Calculations on ScPr2Si2 (P4/mbm, tetragonal) with r2SCAN (remark: 4f moments left out; the magnetic order is undecided) yield a largest atomic moment of 0.15 μB, a magnetisation of 0.04 T, a size of the spin polarisation at Fermi level of 14 % and a lead of parallel spins over the best other order of 4 meV per magnetic atom.